Calculated properties

Within PET-OMat-S (machine-learned potential), monoclinic LaZnSi$_2$ (No. 11) is found to have a conventional cell volume of 160.5 Å³ and a number of formula units Z of 2. monoclinic Ir$_2$Al$_9$ (No. 14) was studied in PET-OMat-S (machine-learned potential), where its volume of the conventional unit cell (22 atoms) equals 362.4 Å³. orthorhombic SiO$_2$ (No. 63) was studied in r2SCAN meta-GGA, where its unit cell volume equals 1307 Å³ and its number of formula units Z equals 24. Within GGA-PBEsol, rhombohedral ZnSiO$_3$ (No. 161) is found to have a unit-cell volume (hexagonal axes, Z = 6) of 252.2 Å³. wurtzite GaSb (No. 186) was studied in PET-MAD-S 1.6 (machine-learned potential), where its conventional cell volume equals 115.7 Å³ and its number of formula units Z equals 2. Within GGA-PBEsol, tetragonal TiRuAgAl (No. 119) is found to have a volume of the unit cell (Z = 2) of 118.6 Å³ and a volume per atom of 14.83 Å³. Within r2SCAN meta-GGA, tetragonal Ga$_4$AlAs$_5$ (No. 119) is found to have a unit cell volume of 455.4 Å³, a number of atoms in the cell of 20 and a volume per atom of 22.77 Å³. hexagonal Nb$_3$Te$_4$ (No. 176) was studied in MACE-MPA-0 (machine-learned potential), where its cell volume equals 369.5 Å³ and its number of atoms in the cell equals 14. Within r2SCAN meta-GGA, rhombohedral perovskite CsGeI$_3$ is found to have a volume of the unit cell (hexagonal axes, Z = 3) of 661.1 Å³. Within r2SCAN meta-GGA, Ag2GeP2 (I-42d) is found to have a cell volume (Z = 4) of 384.6 Å³. Within r2SCAN meta-GGA, cubic CoAs$_2$ (No. 205) is found to have a unit cell volume (Z = 4) of 186.8 Å³ and a volume per atom of 15.57 Å³. P (Amm2) was studied in DFT-LDA, where its volume of the unit cell equals 226.9 Å³ and its number of atoms in the cell equals 12. cubic perovskite CsCaCl$_3$ (No. 221) was studied in DFT-LDA, where its conventional cell volume (Z = 1) equals 145.9 Å³. Within r2SCAN+rVV10, rhombohedral Ru$_3$Bi$_5$ (No. 166) is found to have a cell volume (hexagonal axes, 24 atoms) of 664.3 Å³. Within r2SCAN meta-GGA, alpha-Zn2V2O7 (C2/c) is found to have a cell volume (Z = 4) of 579.0 Å³. Within DFT-LDA, tetragonal CuRh$_3$ (No. 123) is found to have a conventional cell volume (Z = 1) of 51.04 Å³ and a volume per atom of 12.76 Å³.